When intermetallic SrMgRh (I4/mmm, #139) is calculated with r2SCAN, the lightness (L*) is 76, the CIELAB a* is 1, the CIE b* is 7 and the CIELAB chroma C* is 7.

When Hf5CN4 (R-3m, #166) is calculated with r2SCAN, the lightness (L*) is 94, the CIELAB a* is -7, the CIE b* is 33 and the CIELAB chroma C* is 34.

We ran r2SCAN on titanium zinc arsenide (Ti6ZnAs2) (P-62m, #189) and found that its lightness (L*) is 76, its CIELAB a* is 5, its CIE b* is 1 and its CIELAB chroma C* is 5.

We ran r2SCAN on intermetallic HfNiIrIn (F-43m, #216) and found that its lightness (L*) is 69, its CIELAB a* is 7, its CIE b* is -6 and its CIELAB chroma C* is 9.

We ran r2SCAN on PuGa6 (P4/nbm) and found that its lightness (L*) is 82, its CIELAB a* is 0.00, its CIE b* is -1 and its CIELAB chroma C* is 1.

We ran r2SCAN on Pd5Sb2Se2 (C2/m) and found that its lightness (L*) is 83, its CIELAB a* is 0.00, its CIE b* is 5 and its CIELAB chroma C* is 5.

When Nb4Ir5Zn (P4/mmm) is calculated with r2SCAN, the lightness (L*) is 80, the CIELAB a* is -2, the CIE b* is -3 and the CIELAB chroma C* is 4.

When yttrium nickel telluride (Y2Ni2Te) (P-6m2, #187) is calculated with r2SCAN, the lightness (L*) is 69, the CIELAB a* is 0.00, the CIE b* is -2 and the CIELAB chroma C* is 2.

When Rb2PtNpO6 (I4/mmm) is calculated with r2SCAN, the lightness (L*) is 57, the CIELAB a* is 4, the CIE b* is 10 and the CIELAB chroma C* is 11.

When intermetallic Sc2ZrRh (P4/mmm, #123) is calculated with r2SCAN, the lightness (L*) is 78, the CIELAB a* is 1, the CIE b* is 3 and the CIELAB chroma C* is 3.

When intermetallic ScPd5 (P-62m, #189) is calculated with r2SCAN, the lightness (L*) is 82, the CIELAB a* is -1, the CIE b* is 6 and the CIELAB chroma C* is 6.

When Sr2CuIn7 (P-4m2) is calculated with r2SCAN, the lightness (L*) is 82, the CIELAB a* is 4, the CIE b* is -4 and the CIELAB chroma C* is 6.

We ran r2SCAN on calcium yttrium copper silicide (CaYCuSi3) (Fmmm, #69) and found that its lightness (L*) is 73, its CIELAB a* is -2, its CIE b* is 5 and its CIELAB chroma C* is 5.

When Ti2CrCoRh2Al2 (P-4m2, #115) is calculated with r2SCAN, the lightness (L*) is 77, the CIELAB a* is 0.00, the CIE b* is 0.00 and the CIELAB chroma C* is 0.00.

We ran r2SCAN on Sc2Ni2Zn (P4/mbm) and found that its lightness (L*) is 81, its CIELAB a* is 3, its CIE b* is 3 and its CIELAB chroma C* is 4.

When yttrium iridium aluminum germanide (Y2Ir4AlGe3) (P-4m2, #115) is calculated with r2SCAN, the lightness (L*) is 75, the CIELAB a* is 0.00, the CIE b* is 1 and the CIELAB chroma C* is 1.

We ran r2SCAN on intermetallic Ca3Mg2In9 (Immm, #71) and found that its lightness (L*) is 86, its CIELAB a* is -1, its CIE b* is -2 and its CIELAB chroma C* is 2.

When intermetallic Y4NiZn (F-43m, #216) is calculated with r2SCAN, the lightness (L*) is 80, the CIELAB a* is 0.00, the CIE b* is -2 and the CIELAB chroma C* is 2.

When intermetallic La2Au2Ga (P4/mbm, #127) is calculated with r2SCAN, the lightness (L*) is 80, the CIELAB a* is 0.00, the CIE b* is 13 and the CIELAB chroma C* is 13.

When intermetallic V8Mn (I4/mmm, #139) is calculated with r2SCAN, the lightness (L*) is 80, the CIELAB a* is -1, the CIE b* is 3 and the CIELAB chroma C* is 3.

When Hf2Zr3Rh3 (Immm) is calculated with r2SCAN, the lightness (L*) is 79, the CIELAB a* is 1, the CIE b* is 9 and the CIELAB chroma C* is 10.

When intermetallic Zr3OsCu (Cmcm, #63) is calculated with r2SCAN, the lightness (L*) is 79, the CIELAB a* is 0.00, the CIE b* is 4 and the CIELAB chroma C* is 4.

We ran r2SCAN on thulium copper germanide (TmCu2Ge2) (I4/mmm, #139) and found that its lightness (L*) is 75, its CIELAB a* is 4, its CIE b* is 1 and its CIELAB chroma C* is 4.

We ran r2SCAN on intermetallic LaRuGa4 (Pmma, #51) and found that its lightness (L*) is 79, its CIELAB a* is -2, its CIE b* is 5 and its CIELAB chroma C* is 5.